First-principles data

- TaIr (space group P4/mmm), +1.5% uniaxial strain along [100], other dimensions held: DFT (LDA) frequency of the lowest Γ-point optical mode (negative values denote imaginary frequencies) 123.4 cm⁻¹
- ZrHf3O8 (space group P-4m2): DFT (r2SCAN) net magnetization 0.0 Bohr magnetons per atom